Simulation summary

[r2SCAN] zircon GdVO4, uniaxial strain ε = +1.5% along [110]: highest spin magnetic moment among all atomic sites = 6.750 μB
[DD-RSH-CAM] Ba2InTaO6 (Fm-3m), K on Ba's site: transition level ε(+/0) measured from the VBM = 1.11 eV, transition level ε(+/0) measured down from the CBM = 6.04 eV, transition level ε(0/-) measured from the VBM = 1.37 eV, transition level ε(0/-) measured down from the CBM = 5.78 eV
[PET-OMat-S (machine-learned potential)] Hf-Ti-Mo-Ni compound HfTiMoNi (F-43m, cubic): bulk modulus B = 160 GPa
[r2SCAN] copper iron rhodium sulfide CuFe2Rh3S8 (R3m, rhombohedral), at T = 600 K: frequency at which the normalised accumulated lattice thermal conductivity for 100 nm crystallites reaches 50% = 63 1/cm, frequency at which the normalised accumulated lattice thermal conductivity for 100 nm crystallites reaches 90% = 126 1/cm
[r2SCAN] Fe-Ni-Ir compound Fe3Ni4Ir (C2/m, monoclinic): DOS(E_F) = 0.53 per eV per atom
[r2SCAN+rVV10 with HSE06 band edges] monoclinic Ag2SiS3(001)/cubic CaO(100) heterostructure: barrier height for holes going from the film to the substrate = 0.12 eV, barrier height for electrons going from the substrate to the film = -2.68 eV
[r2SCAN] tetragonal spinel CuRh2O4: bare conduction-electron plasma energy E_p = 1.16 eV, smallest principal value of unscreened ħω_p = 0.93 eV, lowest volume plasmon energy E_p = 8.76 eV, total solar absorptance of an opaque surface = 71 %, T_lum (film thickness 10 nm) = 52 %, hyperbolic window width = 0.00 eV
[r2SCAN+rVV10] BaCuS3 (P21): N_5d(E_F) of Ba in states/(eV·Ba atom) = 0.11, N_3d(E_F) of Cu in states/(eV·Cu atom) = 0.66, N_3p(E_F) of S in states/(eV·S atom) = 0.57
[r2SCAN] barium copper fluoride Ba2CuF7 (C2/c, monoclinic): K/μ = 2.38, longitudinal sound velocity = 3.95 km s⁻¹, shear sound velocity = 2.05 km s⁻¹, mean sound velocity v_m = 2.29 km s⁻¹, Debye temperature T_D = 272 K, minimum lattice thermal conductivity = 0.71 W m⁻¹ K⁻¹
[r2SCAN+rVV10] (111)-oriented antiperovskite La3InN surface (Pm-3m, cubic), a half-occupied layer of N termination above La3In: specific surface energy = 1.23 J/m2
[r2SCAN] Zn2Ga2O5 (R3m), at 600 K: κ_lat (a axis) = 5.1 W m⁻¹ K⁻¹, b-axis lattice thermal conductivity = 5.1 W m⁻¹ K⁻¹, phonon thermal conductivity parallel to c = 4.5 W m⁻¹ K⁻¹
[r2SCAN+rVV10] Hg2ZnSe3 (Cc), interstitial Cl (remark: with the framework broken): Cl binding energy (one added atom) = -0.53 eV
[PBEsol] Eu4MgSe2Te3 (R3m, rhombohedral): lowest zone-centre optic mode frequency (negative when imaginary) = 38.81 1/cm
[r2SCAN] V3AlC (Cmcm): average phonon frequency of the V atoms = 251 1/cm, average phonon frequency of the Al atoms = 322 1/cm, average phonon frequency of the C atoms = 628 1/cm
[r2SCAN] barium iridium oxide Ba4Ir2O9 (P-3m1, trigonal): Drude plasma energy ħΩ_p = 1.64 eV, RMS Fermi velocity = 3.12 ×10⁵ m/s, ρλ = 57.5 ×10⁻¹⁶ Ω m², ħω_p,min = 0.50 eV, Drude plasma energy (maximum over directions) = 1.98 eV, resistivity × MFP along the best axis = 39.7 ×10⁻¹⁶ Ω m²
[r2SCAN] strontium gadolinium oxide SrGd2O4 (Pnma, orthorhombic): average partial charge on strontium by Bader partitioning = 1.58 e, average partial charge on gadolinium by Bader partitioning = 2.09 e, average partial charge on oxygen by Bader partitioning = -1.44 e
[r2SCAN] silver magnesium chromium selenide AgMgCr4Se8 (F-43m, cubic): bulk modulus B = 71 GPa
[PBEsol] Sr-Sc-Ga compound SrScGa (P4/nmm, tetragonal): C33 = 61.14 GPa, C44 = 18.97 GPa, isotropic Poisson ratio (VRH) = 0.272, polycrystalline longitudinal sound velocity = 4.122 km s⁻¹, polycrystalline transverse sound velocity = 2.307 km s⁻¹, elastic Debye temperature θ_D = 252.8 K
[r2SCAN+rVV10 with HSE06 band edges] TlGeS2 (Pnma, orthorhombic), Cl_{S} defect, Wyckoff position 4c at (0.01, 0.25, 0.92), growth conditions giving the defect its lowest formation energy: midgap formation energy = 0.56 eV
[r2SCAN] amorphous Si4N2O5, Pt_{Si} defect, site-mean value, Fermi energy at the valence band edge, chemical potentials set by face-centered cubic platinum and by elemental silicon (remark: the same calculation in HSE06 failed its lab check in oxides; a learned potential made the glass): defect formation enthalpy in charge state +1 = 8.95 eV, defect formation enthalpy in charge state 0 = 8.79 eV, defect formation enthalpy in charge state -1 = 10.00 eV, defect formation enthalpy in charge state -2 = 12.74 eV
[WC] TiMoAs2 (Pmc21), +1% uniaxial strain along [001]: density of electronic states g(E) within roughly 0.2 eV on either side of the Fermi level = 0.464 states/eV per atom
[r2SCAN] calcium rhodium arsenide CaRh6As4 (P-6m2, hexagonal): intraband plasma frequency Ω_p = 3.1 eV, square root of the mean-square Fermi velocity = 0.34 ×10⁶ m/s, Allen–Dynes logarithmically averaged phonon energy = 15 meV, coupling-weighted RMS phonon energy = 18 meV, Eliashberg function moment 2∫ω α²F(ω) dω = 160 meV², phonon energy at 50% of the integrated e-ph coupling strength λ = 16 meV
[HSE06 + SOC] TlNbOBr4 (C2, monoclinic), hole carriers: S at carrier concentration 1e+18 cm⁻³ and T = 900 K = 632 μV/K, S at carrier concentration 1e+19 cm⁻³ and T = 900 K = 435 μV/K, S at carrier concentration 1e+20 cm⁻³ and T = 900 K = 246 μV/K, S at carrier concentration 1e+21 cm⁻³ and T = 900 K = 101 μV/K
[r2SCAN+U] NaNp2Cl8 (C2/m): mean Na Bader volume = 10.1 Å³, mean Np Bader volume = 19.3 Å³, mean Cl Bader volume = 33.1 Å³
[r2SCAN] Sr2CuZn3Ge4 (P-4m2): calculated energy band gap = 0.00 eV
[r2SCAN] (10-11)-oriented Zr5GeSb3 surface (P6_3/mcm, hexagonal), a half-occupied layer of Zr2Ge termination above Sb: surface relaxation Δz of the outer Zr atoms (relative to the slab center, outward positive) = -0.34 angstrom, surface relaxation Δz of the outer Ge atoms (relative to the slab center, outward positive) = 0.37 angstrom
[r2SCAN] Hf-Mn-Sn compound HfMn6Sn6 (P6/mmm, hexagonal): average partial charge on hafnium by Bader partitioning = 1.34 e, average partial charge on manganese by Bader partitioning = 0.29 e, average partial charge on tin by Bader partitioning = -0.51 e
[r2SCAN] β-TaON: mean Ta on-site force constant = 451 N/m, mean O on-site force constant = 237 N/m, mean N on-site force constant = 317 N/m
[HSE06] ordered CdTe0.5Se0.5 (I-42d, tetragonal), In_{Cd} defect: transition level ε(+/0) measured from the VBM = 1.45 eV, transition level ε(+/0) measured down from the CBM = 0.01 eV
[r2SCAN] 1:2 ordered perovskite Ca3MgNb2O9: volume = 11.9 Å³/atom
[r2SCAN] Ba2AlRuO6 (R-3m): one-dimensional r.m.s. amplitude of vibration of barium atoms at 0 K = 0.035 angstrom, one-dimensional r.m.s. amplitude of vibration of aluminum atoms at 0 K = 0.045 angstrom, one-dimensional r.m.s. amplitude of vibration of ruthenium atoms at 0 K = 0.029 angstrom, one-dimensional r.m.s. amplitude of vibration of oxygen atoms at 0 K = 0.056 angstrom
[r2SCAN] Y-Zn-Ga compound Y2Zn5Ga (Cmcm, orthorhombic): N_4d(E_F) of Y in states/(eV·Y atom) = 0.91, N_3d(E_F) of Zn in states/(eV·Zn atom) = 0.010, N_4s(E_F) of Ga in states/(eV·Ga atom) = 0.017, N_4p(E_F) of Ga in states/(eV·Ga atom) = 0.53